We ran derived from diffusion Monte Carlo on cohesion (with LDA's fixed nodes, against r2SCAN+rVV10) on Be$_2$MgN$_2$ (P$\bar{3}$m1, no. 164) and found that its reduction in cohesive energy by diffusion Monte Carlo is 0.31 eV atom⁻¹.